formula	space group	functional	result
Cs1 Hf6 N12 Zr3	P-31m	DFT (r2SCAN)	unit cell volume 394.9 Å³; number of formula units Z 1
Co3 Fe1 Mg2	P63/mmc	DFT-PBE	unit cell volume 161.4 Å³; number of formula units Z 2
Ag2 K1 O4 P1	I-42m	DFT (r2SCAN)	unit-cell volume 229.5 Å³; number of atoms in the cell 16
Hf1 Ni2 Si1	Pmma	DFT (r2SCAN)	cell volume 106.9 Å³; number of atoms in the cell 8
Cu8Ga	I4/mmm	DFT (r2SCAN)	conventional cell volume 212.2 Å³; number of atoms in the cell 18; volume per atom 11.79 Å³
LiSnBr3	P63	r2SCAN+rVV10	cell volume 288.3 Å³; number of atoms in the cell 10
Ru3ZnSi2	P4/mmm	DFT (r2SCAN)	unit cell volume 76.15 Å³; number of formula units Z 1
C3H6O	P21/c	rVV10	unit cell volume (40 atoms) 325.8 Å³; volume per atom 8.144 Å³